First-principles data

Within r2SCAN with HSE06 band edges, Zn on Sc's site in Sc2S3 (C2/m) (site 4g at 0 0.33 0, in the growth that favours it most) (remark: further charges may be stable) is found to have a formation energy for EF in the middle of the band gap of 1.16 eV.
Within r2SCAN with HSE06 band edges, a H interstitial defect in BaSi6ON8 (#44) (Δμ at the growth limit of lowest defect ΔHf) is found to have a formation energy for EF in the middle of the band gap of 1.71 eV.
Si on B's site in CaAlO(BO3) (Ccc2) (in the growth that favours it most) was studied in r2SCAN with HSE06 band edges (remark: further charges may be stable), where its formation energy for EF in the middle of the band gap equals 0.64 eV.
Within r2SCAN with HSE06 band edges, a Be substitutional on B in Sr3(BO3)P (#194) (Δμ at the growth limit of lowest defect ΔHf) (remark: further charges may be stable) is found to have a formation energy for EF in the middle of the band gap of 0.52 eV.
Within r2SCAN with HSE06 band edges, the O self-interstitial in SrSc2(SeO3)4 (#2) (Δμ at the growth limit of lowest defect ΔHf) (remark: further charges may be stable) is found to have a formation energy for EF in the middle of the band gap of 1.31 eV.
Within r2SCAN with HSE06 band edges, a Mg substitutional on Ga in CaGa2S4 (#70) (32h site at (0.09, 0.3, 0.25), under the most favorable growth conditions for the defect) (remark: further charges may be stable) is found to have a formation energy for EF in the middle of the band gap of 0.26 eV.
Within r2SCAN with HSE06 band edges, O vacancy in Ca5ZnO6 (C2/m) (site 8j at 0.24 0.34 0.75, in the growth that favours it most) (remark: further charges may be stable) is found to have a formation energy for EF in the middle of the band gap of 1.82 eV.
A H interstitial defect in Ge2S3 (#62) (Δμ at the growth limit of lowest defect ΔHf) was studied in r2SCAN+rVV10 with HSE06 band edges (remark: further charges may be stable), where its formation energy for EF in the middle of the band gap equals 0.93 eV.
A C substitutional on As in AgAl3As2Te2 (#115) (Δμ at the growth limit of lowest defect ΔHf) was studied in r2SCAN+rVV10 with HSE06 band edges (remark: further charges may be stable), where its formation energy for EF in the middle of the band gap equals 0.91 eV.
Within r2SCAN with HSE06 band edges, an Ag-site vacancy in AgPO3 (#14) (Δμ at the growth limit of lowest defect ΔHf) (remark: further charges may be stable) is found to have a formation energy for EF in the middle of the band gap of -0.16 eV.
Within r2SCAN with HSE06 band edges, F on O's site in AgSO3F (P21) (site 2a at 0.06 0.27 0.75, in the growth that favours it most) is found to have a formation energy for EF in the middle of the band gap of 0.77 eV.
Within r2SCAN with HSE06 band edges, a Li substitutional on Mg in columbite MgNb2O6 (Δμ at the growth limit of lowest defect ΔHf) is found to have a formation energy for EF in the middle of the band gap of 0.50 eV.
Within r2SCAN with HSE06 band edges, a Mg substitutional on Ga in Ga3AlN4 (#215) (Δμ at the growth limit of lowest defect ΔHf) (remark: further charges may be stable) is found to have a formation energy for EF in the middle of the band gap of 0.97 eV.
A Ti-site vacancy in CaTi2O5 (#55) (4e site at (0, 0, 0.24), most favorable growth conditions for the defect) was studied in r2SCAN with HSE06 band edges (remark: further charges may be stable), where its formation energy for EF in the middle of the band gap equals 4.82 eV.
C on N's site in SrCaNF (R3m) (in the growth that favours it most) was studied in r2SCAN with HSE06 band edges (remark: further charges may be stable), where its formation energy for EF in the middle of the band gap equals 3.06 eV.
Sr on Ag's site in Ag2W2O7 (P-1) (site 2i at 0.22 0.83 0.54, in equilibrium with the phases into which the crystal would decompose) was studied in r2SCAN with HSE06 band edges (remark: further charges may be stable), where its formation energy for EF in the middle of the band gap equals 1.36 eV.
Within r2SCAN+rVV10 with HSE06 band edges, Sb on Te's site in InGa2Te3 (C2/m) (site 4i at 0.16 0 0.69, in the growth that favours it most) is found to have a formation energy for EF in the middle of the band gap of 0.26 eV.
Within r2SCAN with HSE06 band edges, an O substitutional on F in BaTaF7 (#205) (24d site (0.1, 0.13, 0.77), growth conditions most favorable to the defect) is found to have a formation energy for EF in the middle of the band gap of 1.60 eV.
A F substitutional on S in perovskite SrHfS3 (4c site at fractional coordinates (0.48, 0.25, 0.59), growth optimized for forming this defect) was studied in r2SCAN with HSE06 band edges, where its formation energy for EF in the middle of the band gap equals -0.18 eV.
Within r2SCAN with HSE06 band edges, Ta vacancy in monoclinic LaTaO4 (P21/c) (in the growth that favours it most) (remark: further charges may be stable) is found to have a formation energy for EF in the middle of the band gap of 4.06 eV.
An In substitutional on Cd in MgCd4Se5 (#82) (Δμ at the growth limit of lowest defect ΔHf) was studied in r2SCAN+rVV10 with HSE06 band edges, where its formation energy for EF in the middle of the band gap equals -0.41 eV.
A Cr substitutional on Si in BaSi4O9 (#150) (6g site at (0.15, 0.66, 0.41), under growth conditions most favorable to the defect) was studied in r2SCAN with HSE06 band edges, where its formation energy for EF in the middle of the band gap equals 0.84 eV.
A Ca-site vacancy in Ca2GeSiN4 (#82) (equilibrated with the material's decomposition phases, lattice site 2c (0, 0.5, 0.25)) was studied in r2SCAN with HSE06 band edges, where its formation energy for EF in the middle of the band gap equals 0.66 eV.
Within r2SCAN with HSE06 band edges, a C substitutional on O in BaAgP3O9 (#19) (4a site at x = 0.08, y = 0.4, z = 0.77, growth conditions giving the lowest defect formation energy) (remark: further charges may be stable) is found to have a formation energy for EF in the middle of the band gap of 4.42 eV.
Within r2SCAN+rVV10 with HSE06 band edges, a H interstitial defect in Al2SiTe (#122) (Δμ at the growth limit of lowest defect ΔHf) is found to have a formation energy for EF in the middle of the band gap of 1.38 eV.
Within r2SCAN with HSE06 band edges, Cu vacancy in Cu2MgSnSe4 (I-4) (site 2c at 0 0.5 0.25, in the growth that favours it most) is found to have a formation energy for EF in the middle of the band gap of 0.43 eV.
Within r2SCAN+rVV10 with HSE06 band edges, the Te self-interstitial in ZnBeTe2 (#31) (Δμ at the growth limit of lowest defect ΔHf) (remark: further charges may be stable) is found to have a formation energy for EF in the middle of the band gap of 3.46 eV.
Within r2SCAN with HSE06 band edges, a H interstitial defect in KNa2BO3 (#59) (Δμ at the growth limit of lowest defect ΔHf) is found to have a formation energy for EF in the middle of the band gap of 1.63 eV.
A Se substitutional on Sb in Na3As-type Rb3Sb (Δμ at the growth limit of lowest defect ΔHf) was studied in r2SCAN+rVV10 with HSE06 band edges, where its formation energy for EF in the middle of the band gap equals 0.03 eV.
Within r2SCAN+rVV10 with HSE06 band edges, a F substitutional on S in Ag2SnSeS2 (#36) (Δμ at the growth limit of lowest defect ΔHf) is found to have a formation energy for EF in the middle of the band gap of 0.88 eV.
A Li substitutional on Zn in ZnAl2O4 spinel (Δμ at the growth limit of lowest defect ΔHf) was studied in r2SCAN with HSE06 band edges (remark: further charges may be stable), where its formation energy for EF in the middle of the band gap equals 0.05 eV.
Within r2SCAN+rVV10 with HSE06 band edges, an As substitutional on Te in ZrGeTe4 (#36) (4a site at x = 0, y = 0.48, z = 0.47, growth conditions giving the lowest defect formation energy) is found to have a formation energy for EF in the middle of the band gap of 0.41 eV.